Simulation summary

| Crystal | Symmetry | Case | Method | Remark | Result |
|---|---|---|---|---|---|
| trigonal GeHgTe | #156 | - | r2SCAN + spin-orbit coupling | The undoped crystal's own electrons and holes change the coefficient by 10 μV/K or more up to 10²¹ per cm³ at 300 K, up to 10²¹ at 600 K and up to 10²¹ at 900 K, and the second set's often at heavier doping and lower temperature too. Those values, of which some even have their sign reversed, hang on the overlap, and on giving electrons and holes the same relaxation time. r2SCAN can close a real gap. HSE06 gives these bands no gap | S$_{undoped}$(300 K) -6 μV/K; S$_{undoped}$(600 K) -11 μV/K; S$_{undoped}$(900 K) -15 μV/K |
| cubic Nb$_{3}$Se | #223 | - | revTPSS | - | density of electronic states g(E) within roughly 0.4 eV on either side of the Fermi level 0.558 states/eV per atom |
| rhombohedral Ce$_{3}$K$_{3}$NaS$_{8}$ | #166 | - | r2SCAN+rVV10 | - | DOS effective mass m$_{d}$* of the conduction band 42 m₀; conduction-band effective DOS at 300 K 6.8e+21 cm⁻³; energy of the next conduction band above the lowest one 0.00 eV; valence-band hole effective mass 5.9 m₀; valence band DOS mass 8.5 m₀; N$_{V}$ (300 K) 6.2e+20 cm⁻³ |
| monoclinic platinum(II) sulfate (PtSO$_{4}$) | #15 | - | DFT-r2SCAN | - | average volume per atom 14.3 Å3/atom |
| monoclinic CSi$_{9}$Sn$_{4}$ | #8 | - | DFT-PBEsol | - | θ$_{D}$^el 379.0 K |
| monoclinic C$_{6}$I$_{17}$Nd$_{12}$ | #15 | - | r2SCAN+rVV10 | 4f levels left out | energy above hull (E$_{hull}$) 0.0 meV per atom; ρ 5.63 g/cc |
| orthorhombic manganese(III) arsenate (MnAsO$_{4}$) | #62 | - | r2SCAN+U | - | average Mn Bader charge 1.92 e; average As Bader charge 2.84 e; average O Bader charge -1.19 e |
| tetragonal BeCdTe$_{2}$ | #122 | F$_{Te}$ | r2SCAN+rVV10 with HSE06 band edges | - | zero-phonon energy for electron capture at a centre of charge +1 1.41 eV; relaxation energy E$_{rel}$ (electron capture, initial charge +1) 0.94 eV; ⟨ħω⟩ (e⁻ capture, initial q = +1) 13 meV; lower limit on the Huang–Rhys factor for electron capture by a center of charge +1 74.0; classical barrier height E$_{b}$ for radiationless electron capture at defect charge +1 0.06 eV |
| tetragonal B$_{2}$Co$_{5}$Sc$_{2}$Sn | #127 | - | DFT-r2SCAN | - | principal component of the electric field gradient at the boron site 0.30 ×10²¹ V/m²; asymmetry parameter of the electric field gradient at B 0.83; B NQCC (absolute value) 0.294 MHz; highest NQR transition frequency for B 0.163 MHz |
| ScNiPtGa | P-6m2 | - | DFT-r2SCAN | - | interband ε$_{2}$ at 3 eV 13; interband ε$_{2}$ at 5 eV 7.5 |
| PbTi2O6 | C2/m | Pb and Ti on each other's sites, charge: 0 | DFT-r2SCAN | - | formation energy of a close antisite pair 1.84 eV |
| NdRh3Si2 | P6/mmm | - | DFT-r2SCAN | - | shortest Rh–Si distance 2.43 Å; shortest Nd–Si distance 3.22 Å |